Computed values

At the r²SCAN level, Co3GaGe2 in P6/mmm (remark: metallic, and in good metals electrons carry most of the heat) shows a bulk over shear modulus of 1.62, a longitudinal sound speed of 5.80 km/s, a transverse sound speed of 3.38 km/s, a mean sound speed of 3.75 km/s, a Debye temperature of 466 K and a minimum lattice thermal conductivity of 1.2 W/(m K).
At the r²SCAN level, Mg4NiZn3 in P4/mmm (remark: metallic, and in good metals electrons carry most of the heat) shows a bulk over shear modulus of 1.95, a longitudinal sound speed of 4.97 km/s, a transverse sound speed of 2.74 km/s, a mean sound speed of 3.06 km/s, a Debye temperature of 359 K and a minimum lattice thermal conductivity of 0.90 W/(m K).
At the r²SCAN level, Mg5Sr in P6/mmm (remark: metallic, and in good metals electrons carry most of the heat) shows a bulk over shear modulus of 1.42, a longitudinal sound speed of 5.41 km/s, a transverse sound speed of 3.26 km/s, a mean sound speed of 3.61 km/s, a Debye temperature of 354 K and a minimum lattice thermal conductivity of 0.72 W/(m K).
At the r2SCAN+rVV10 level, C12H12CdCl2N2 in C2/c shows a bulk over shear modulus of 2.63, a longitudinal sound speed of 3.41 km/s, a transverse sound speed of 1.71 km/s, a mean sound speed of 1.92 km/s, a Debye temperature of 260 K and a minimum lattice thermal conductivity of 0.79 W/(m K).